[anisotropic Eliashberg theory in PBEsol] GaNbScC (P-6m2): critical temperature within the anisotropic Migdal–Eliashberg formalism = 0.8 K